DFT results

Within r2SCAN+D3(BJ)-ATM, Sr2ScBiO6 [P21/c] (remark: doubtful) is found to have a m_e* of 0.64 m₀.